- LaAgPb [P63mc], (11-20) surface, 7.3 Å film: r2SCAN+SOC surface IP 3.76 eV
- RbNbS5 [P21/c]: r2SCANh, of the electrons alone, at long wavelengths linear birefringence 0.619, refr. index 2.267
- Pb7Rb24AsF48 [P1]: r2SCAN meta-GGA density ρ 4.64 g/cm3, E_compound − E_competing phases 54 meV/atom, cohesive energy E_c 3.72 eV atom⁻¹
- paramontroseite VO2 [Pnma], +3.6% [001]/[100] shear strain: r2SCAN meta-GGA (remark: doubtful: the cell may not be fully relaxed) d_min(O–first shell) 1.831 Å